## rhombohedral LaAlO3 [R-3c]
LDA results
unit cell volume (hexagonal axes, Z = 6): 316.3 Å³

## barium cobalt silver carbide Ba2CoAgC [P4/mmm]
vdW-DF2 results
unit cell volume (5 atoms): 135.5 Å³

## Ag7In intermetallic [Fm-3m]
SevenNet-0 (machine-learned potential) results
unit cell volume (Z = 4): 594.9 Å³

## ZrTi2Ru3 [P4/mmm]
r2SCAN results
unit cell volume: 92.28 Å³
number of atoms in the cell: 6

## lithium rhenium nitride Li5ReN4 [Pmmn]
PBEsol results
unit cell volume: 214.3 Å³
number of atoms in the cell: 20
volume per atom: 10.72 Å³

## Cs3RbNa2BiAs [P3m1]
r2SCAN results
unit cell volume (8 atoms): 346.1 Å³

## MnPd2Sn intermetallic [Fm-3m]
HSE06 results
unit cell volume: 264.5 Å³
number of formula units Z: 4

## ordered Zn0.25Cd0.75Se [I-42m]
SevenNet-l3i5+D3(BJ) (machine-learned potential) results
unit cell volume: 390.8 Å³
number of atoms in the cell: 16
volume per atom: 24.43 Å³

## Cs10AgBiCu4Nb4Te20 [C2]
r2SCAN results
unit cell volume (80 atoms): 3292 Å³

## ZnCd3Te4 [P-43m]
MACE-MPA-0 (machine-learned potential) results
unit cell volume: 279.4 Å³
number of atoms in the cell: 8
volume per atom: 34.92 Å³

## Ti2GeSi3 [Pmm2]
PBEsol results
unit cell volume: 85.70 Å³
number of formula units Z: 1

## V4CrRh intermetallic [Cmmm]
r2SCAN results
unit cell volume: 155.6 Å³
number of atoms in the cell: 12

## Zn2NCl [P3m1]
PBE+rVV10L results
unit cell volume: 68.17 Å³
number of atoms in the cell: 4

## YSAG (Y3Sc2Al3O12)
revPBE+D3 results
unit cell volume: 1878 Å³
number of atoms in the cell: 160

## TiNbAl intermetallic [P63/mmc]
rev-vdW-DF2 results
unit cell volume: 100.4 Å³
number of atoms in the cell: 6

## barium iron iridium oxide Ba3Fe2IrO9 [P63mc]
r2SCAN+U results
unit cell volume (30 atoms): 406.5 Å³